First-principles data

We ran r2SCAN + spin-orbit coupling on Ca2NaOSb (P4/mmm) and found that its valence split off energy is 0.53 eV, its valence spin splitting is 0.00 meV, its valence spin splitting coefficient α is 0.00 eV Å, its conduction spin splitting is 0.00 meV and its conduction spin splitting coefficient α is 0.00 eV Å.
When Br6K2LiSc (Fm-3m) is calculated with r2SCAN + spin-orbit coupling, the valence split off energy is 0.28 eV, the valence spin splitting is 0.00 meV, the valence spin splitting coefficient α is 0.00 eV Å, the conduction split off energy is 0.029 eV and the conduction spin splitting is 0.00 meV.
When FrPaS3 (Pm-3m) is calculated with r2SCAN + spin-orbit coupling, the valence split off energy is 0.045 eV, the valence spin splitting is 0.00 meV, the valence spin splitting coefficient α is 0.00 eV Å, the conduction spin splitting is 0.00 meV and the conduction spin splitting coefficient α is 0.00 eV Å.
We ran r2SCAN + spin-orbit coupling on Be2P2Ra (I4/mmm) and found that its valence split off energy is 0.30 eV, its valence spin splitting is 0.00 meV, its valence spin splitting coefficient α is 0.00 eV Å, its conduction spin splitting is 0.00 meV and its conduction spin splitting coefficient α is 0.00 eV Å.
We ran r2SCAN + spin-orbit coupling on PbPdTi (F-43m) and found that its valence split off energy is 0.12 eV, its valence spin splitting is 0.00 meV, its conduction spin splitting is 48 meV and its conduction spin splitting coefficient α is 0.44 eV Å.
When Li4SSe (P4/mmm) is calculated with r2SCAN + spin-orbit coupling, the valence split off energy is 0.26 eV, the valence spin splitting is 0.00 meV, the valence spin splitting coefficient α is 0.00 eV Å, the conduction spin splitting is 0.00 meV and the conduction spin splitting coefficient α is 0.00 eV Å.
When lutetium fluoride (Pm-3m) is calculated with r2SCAN + spin-orbit coupling, the valence split off energy is 0.14 eV, the valence spin splitting is 0.00 meV, the valence spin splitting coefficient α is 0.00 eV Å, the conduction spin splitting is 0.00 meV and the conduction spin splitting coefficient α is 0.00 eV Å.